{"compound": "Ca2Ti3O8", "space_group": "R-3m", "method": "r2SCAN+rVV10", "conventional cell volume (hexagonal axes, 39 atoms) [Å³]": 477.8}
{"compound": "NbS2", "space_group": "P1", "method": "r2SCAN+rVV10", "conventional cell volume [Å³]": 178.7, "number of atoms in the cell": 9}
{"compound": "Sn5Si8C", "space_group": "No. 160", "method": "SevenNet-0 (machine-learned potential)", "remark": "doubtful: it relaxed to a cell whose proportions differ from the given one's by over 8%", "conventional cell volume (hexagonal axes, 42 atoms) [Å³]": 976.5, "volume per atom [Å³]": 23.25}
{"compound": "LiF2", "space_group": "No. 2", "method": "SevenNet-l3i5 (machine-learned potential)", "conventional cell volume (6 atoms) [Å³]": 69.32}
{"compound": "ordered LiBS0.5TeSe0.5", "space_group": "No. 5", "method": "r2SCAN", "conventional cell volume (16 atoms) [Å³]": 312.2}
{"compound": "MgNi5As3", "space_group": "No. 63", "method": "r2SCAN", "conventional cell volume (Z = 4) [Å³]": 514.4}
{"compound": "zinc-blende BN", "method": "PBE+D3(BJ)", "conventional cell volume (8 atoms) [Å³]": 47.03}
{"compound": "Mg2LaPt2", "space_group": "I4/mmm", "method": "PBEsol", "conventional cell volume [Å³]": 207.0, "number of atoms in the cell": 10, "volume per atom [Å³]": 20.70}
{"compound": "ZrIBr", "space_group": "No. 11", "method": "r2SCAN+rVV10", "conventional cell volume (12 atoms) [Å³]": 346.1}
{"compound": "Zn2Ta2Mo3N8", "space_group": "No. 63", "method": "r2SCAN", "conventional cell volume (Z = 4) [Å³]": 622.2}
{"compound": "InN", "space_group": "No. 136", "method": "TM", "conventional cell volume [Å³]": 130.8, "number of atoms in the cell": 8}
{"compound": "Li2Pt6Ru3IrO12", "space_group": "No. 149", "method": "r2SCAN", "conventional cell volume [Å³]": 265.9, "number of formula units Z": 1, "volume per atom [Å³]": 11.08}
{"compound": "DyAuAl", "space_group": "No. 62", "method": "r2SCAN", "conventional cell volume (12 atoms) [Å³]": 246.8}
{"compound": "4H-ZnS", "method": "HSE06", "conventional cell volume [Å³]": 159.7, "number of atoms in the cell": 8, "volume per atom [Å³]": 19.96}
{"compound": "CsAgCdSe2", "space_group": "No. 119", "method": "SevenNet-0 (machine-learned potential)", "conventional cell volume (10 atoms) [Å³]": 308.9}
{"compound": "GaScIn2O6", "space_group": "R3", "method": "optB88-vdW", "conventional cell volume (hexagonal axes, Z = 3) [Å³]": 363.6}
{"compound": "TiSiC2", "space_group": "No. 186", "method": "MS-PBEl", "conventional cell volume [Å³]": 94.73, "number of atoms in the cell": 8}
{"compound": "OsPS", "space_group": "No. 14", "method": "r2SCAN", "conventional cell volume [Å³]": 182.3, "number of formula units Z": 4, "volume per atom [Å³]": 15.19}
{"compound": "MoTi2Al6", "space_group": "No. 21", "method": "PBEsol", "conventional cell volume [Å³]": 287.3, "number of atoms in the cell": 18}
{"compound": "Ta4SnC2P", "space_group": "No. 187", "method": "PBEsol", "conventional cell volume [Å³]": 114.7, "number of atoms in the cell": 8}
{"compound": "Sc5AlN6", "space_group": "No. 164", "method": "r2SCAN", "conventional cell volume (12 atoms) [Å³]": 131.2}
{"compound": "CuInTe2", "space_group": "No. 122", "method": "revPBE", "conventional cell volume (Z = 4) [Å³]": 515.2, "volume per atom [Å³]": 32.20}
{"compound": "CoSi2", "space_group": "No. 123", "method": "OFR2", "conventional cell volume [Å³]": 37.00, "number of atoms in the cell": 3}
{"compound": "La2MgCo", "space_group": "No. 62", "method": "r2SCAN", "conventional cell volume [Å³]": 416.3, "number of atoms in the cell": 16, "volume per atom [Å³]": 26.02}